DFT results

When CrRh3Ga2 (P-3m1) is calculated with r2SCAN meta-GGA, the energy of formation is -0.59 eV per atom.
When ordered YTe$_{0.5}$S$_{0.5}$ (R$\bar{3}$m) is calculated with r2SCAN+rVV10, the shear modulus is 41.3 GPa, the Young's modulus is 106 GPa, the Poisson ratio is 0.28, the density is 5.65 g/cm³, the hydrostatic bulk modulus is 81.1 GPa and the universal anisotropy index is 2.1.
When CrNb$_{2}$O$_{6}$ (C2/c) (T/K = 300) is calculated with r2SCAN+U, the median speed (heat carriers along the worst direction) is 2.0 km/s and the median lifetime (heat carriers along the worst direction) is 11 ps.
When BaSrCu$_{2}$Si$_{2}$ (P$\bar{3}$m1) is calculated with r2SCAN+SOC, the energy of formation is -0.34 eV per atom.
We ran HSE06 hybrid DFT on AgIn$_{3}$Te$_{4}$ (P$\bar{4}$m2) and found that its computed band gap is 0.49 eV.
When the SiO$_{2}$ (110) [I$\bar{4}$2d]/orthorhombic NaAlF$_{4}$ (010) interface is calculated with r2SCAN+rVV10, the shortest distance across is 1.60 Å.
We ran r2SCAN meta-GGA on 99Ru Mössbauer spectroscopy of MgMn$_{3}$Ru$_{3}$P$_{4}$ (P$\bar{6}$m2) and found that its isomer shift against Ru metal (Ru) is -0.46 mm/s, its quadrupole coupling (Ru) is -0.55 mm/s, its field gradient Vzz (Ru) is -7.09 ×10²¹ V/m² and its field gradient's asymmetry (Ru) is 0.96.
When AgMnCr$_{4}$S$_{8}$ (F$\bar{4}$3m) is calculated with r2SCAN meta-GGA, the computed whole band gap of the insulating spin is 1.76 eV.